Calculated properties

Ba2ZnGe2O7 [P-421m], interstitial H, in the growth that favours it most / r2SCAN with HSE06 band edges / E_f(q = +1, E_F = E_VBM) -1.82 eV / E_f(q = -1, E_F = E_VBM) 5.36 eV
rhombohedral KLuS2 [R-3m] / r2SCAN shifted to the HSE06 gap / threshold energy for direct absorption of 1 per micrometer 4.26 eV / calculated E_onset − E_g 0.94 eV / threshold energy for direct absorption of 10 per micrometer 4.29 eV / direct optical absorption coefficient α at λ = 589 nm 0.00 per μm / ideal solar cell efficiency for a 0.5 μm thick absorber with direct absorption only 0.0 %
orthorhombic Sr2IrRuFe2Sn4 [C222] / r2SCAN (remark: doubtful; without LO-TO splitting) / highest Γ-point phonon frequency 215 cm-1
crystalline HfZrN2 on amorphous HfO2 with 4.5 O/nm² between them / r2SCAN with HSE06 band edges (remark: a learned potential made the glass; doubtful) / hole injection barrier 3.92 eV
cubic Y2MnSe4 [Fd-3m] / r2SCAN+rVV10 / electron effective mass 0.48 m0
CuCd2F8 [C2/m] / r2SCAN shifted to the HSE06 gap / calculated E_onset − E_g 0.03 eV / threshold energy for direct absorption of 10 per micrometer 1.02 eV / direct optical absorption coefficient α at λ = 589 nm 22 per μm / ideal solar cell efficiency for a 0.5 μm thick absorber with direct absorption only 30.1 %
monoclinic LiBaCrF6 [P21/c] / r2SCAN+U / opposite-spin valence band edge below the VBM 2.22 eV / energy separation between the spin-up and spin-down conduction band minima 0.84 eV
rhombohedral ordered In0.125Ga0.875Sb [R3m] / PBEsol / formation energy from the elements -0.1 eV atom⁻¹
Li2MnCl4 [I-42m] / SOGGA / formation energy from the elements -1.4 eV atom⁻¹
tetragonal Cr5B3 [I4/mcm] / r2SCAN / shear modulus 216 GPa / elastic modulus (E) 527 GPa
Sc6AlAs2 [P-62m] / r2SCAN / mean Sc Bader volume 14.3 Å^3 / mean Al Bader volume 36.2 Å^3 / mean As Bader volume 33.6 Å^3
tetragonal BaCdI4 [I41/amd] / r2SCAN+rVV10 / calculated electronic band gap 3.2 eV
zinc-blende ZnS [F-43m], V_S / HSE06 / μ_spin(q = +2) 0 μ_B / μ_spin(q = 0) 0 μ_B / μ_spin(q = -1) 1 μ_B / μ_spin(q = -2) 0 μ_B
C12H12IN3O [P-1] / r2SCAN+rVV10 shifted to the HSE06 gap / static index of refraction (electronic only) 1.82 / electronic dielectric constant 3.29 / refractive index at a wavelength of 589 nm 1.87 / long-wavelength Δn 0.268 / Δn at 589 nm 0.312 / Abbe value 21
marcasite-type RuTe2 [Pnnm], (001) surface / r2SCAN / γ_surf 1.1 J/m²
CuGaSi2P4 [I-42m] / HSE06 / calculated electronic band gap 1.2 eV
tetragonal SrLaRh5As2 [P4/mmm] / r2SCAN / shear modulus 53.6 GPa / elastic modulus (E) 136 GPa / Poisson coefficient 0.26 / mass per unit volume 8.89 g/cm^3 / bulk modulus B 95.7 GPa / universal anisotropy index A^U 0.29
rhombohedral Na2Mn3Cl8 [R-3m] / r2SCAN+U / n(Mn 3d) per atom summed over filled states 5.2 / centre of gravity of the occupied Mn 3d states with respect to the top of the valence band -2.75 eV / n(Cl 3p) per atom summed over filled states 5.7 / centre of gravity of the occupied Cl 3p states with respect to the top of the valence band -2.33 eV
orthorhombic LaMgAuAl2 [Imm2] / r2SCAN / real permittivity ε′ at 633 nm -5.5 / absorptive part ε_2 of the complex permittivity for 633 nm light 22
Rb2NaAsF6 [Fm-3m] / r2SCAN / E_above_hull 47 meV/atom / atomization energy per atom 3.76 eV atom⁻¹ / mass per unit volume 3.96 g/cm^3
cubic Ba2CrSbO6 [Fm-3m], biaxially strained by +1.5% in the (111) plane / PBEsol+U / magnetic moment 0.3 μ_B/atom
Rb2NaIrH6 [Fm-3m] / HSE06 / calculated electronic band gap 3.6 eV
Cs4CaF5 [I4/m] / r2SCAN / mean Cs Bader volume 43.8 Å^3 / mean Ca Bader volume 11.4 Å^3 / mean F Bader volume 17.6 Å^3
Gd0.875Y0.125TaO4 [C2/c], random alloy / r2SCAN / mean separation between nearest-neighbor gadolinium and oxygen atoms 2.40 Å / mean separation between nearest-neighbor yttrium and oxygen atoms 2.37 Å